{"compound": "Fd-3m MgRh2O4(110) on Fm-3m Mg2Si(110)", "method": "r²SCAN+rVV10", "W_sep [J/m²]": 4.09, "shortest nearest-neighbor distance across the interface [Å]": 1.72, "interfacial dipole [eV]": 0.90}
{"compound": "Im-3m Fe(110) on P31c Si3N4(10-10)", "method": "r²SCAN+rVV10", "remark": "this method failed a lab check: work of separation", "W_sep [J/m²]": 2.98}
{"compound": "R-3m GeSb2Te4(0001) on Pnma SrV2O6(100)", "method": "r²SCAN+rVV10", "W_sep [J/m²]": 0.19, "shortest nearest-neighbor distance across the interface [Å]": 2.85, "interfacial dipole [eV]": -1.70}
{"compound": "P6_3/mmc PtSb(10-10) with a Cmc2_1 MoP2(111) overlayer", "method": "r²SCAN+rVV10", "W_sep [J/m²]": 1.23, "shortest nearest-neighbor distance across the interface [Å]": 2.29, "Φ(MoP2) − Φ(PtSb) [eV]": 0.19}